{"compound": "rhombohedral Mg3V2O8 (magnesium orthovanadate)", "space_group": "No. 166", "system": "substitutional nitrogen on the oxygen site (N_O), Wyckoff site 18h, x = 0.15, y = 0.85, z = 0.58", "method": "HSE06", "remark": "further charges may be stable", "transition level above valence band (0/-1) [eV]": 2.47, "transition level below conduction band (0/-1) [eV]": 2.51}